Computed values

At the HSE06 level, Er2Ge2O7 (Fd-3m) shows a volume of the unit cell (Z = 8) of 953.0 Å³.